Calculated properties

Task: estimate the DFT (r2SCAN) result for Sr2CuIO6 [I4/m].
Answer: CIELAB lightness 53, CIELAB red-green coordinate a* -5, color parameter b* 35 and C* 35

Q: What does DFT (r2SCAN) give for Ag2Zn3 [C2/m, no. 12]?
A: The CIELAB lightness is 85, the CIELAB red-green coordinate a* is 2, the color parameter b* is 1 and the C* is 2.